Simulation summary

According to r2SCAN, amorphous HfO₂ covered by BaSi₃ (remark: a learned potential made the glass) has a vacuum work function of the separated metal slab of 2.32 eV and a work of separation W_sep without relaxation of 1.61 J m-2.

At the r2SCAN level, amorphous ZrO₂ covered by crystalline HfTiN₂, with 2 interfacial O atoms per nm² (remark: a learned potential made the glass) shows a vacuum work function of the separated metal slab of 5.092 eV and a work of separation W_sep without relaxation of 4.329 J m-2.

According to r2SCAN, amorphous ZrO₂ covered by largely disordered Cu₃La, with 7 interfacial O atoms per nm² (remark: a learned potential made the glass) has a vacuum work function of the separated metal slab of 3.571 eV.

According to r2SCAN, amorphous ZrO₂ covered by crystalline W₃Ag, with 4.5 interfacial O atoms per nm² (remark: a learned potential made the glass) has a vacuum work function of the separated metal slab of 5.433 eV and a work of separation W_sep without relaxation of 2.640 J m-2.

According to r2SCAN, BaTi on amorphous ZrO2 (remark: a learned potential made the glass) has a vacuum work function of the separated metal slab of 2.564 eV and a work of separation W_sep without relaxation of 3.553 J m-2.

At the r2SCAN level, amorphous Al₂O₃ covered by crystalline Ti₃ZrN₄, with 4.5 interfacial O atoms per nm² (remark: a learned potential made the glass) shows a vacuum work function of the separated metal slab of 5.282 eV.

At the r2SCAN level, amorphous Al₂O₃ covered by crystalline MgTi (remark: a learned potential made the glass) shows a vacuum work function of the separated metal slab of 3.666 eV and a work of separation W_sep without relaxation of 2.994 J m-2.

At the r2SCAN level, amorphous HfO₂ covered by crystalline WN, with 4.5 interfacial O atoms per nm² (remark: a learned potential made the glass) shows a vacuum work function of the separated metal slab of 5.927 eV.

At the r2SCAN level, amorphous ZrO₂ covered by crystalline Hf₃YC₄, with 7 interfacial O atoms per nm² (remark: a learned potential made the glass) shows a vacuum work function of the separated metal slab of 5.114 eV.